First-principles data

## ZrPdZn2 [Cmcm]
r2SCAN results
unit-cell volume (16 atoms): 262.7 Å³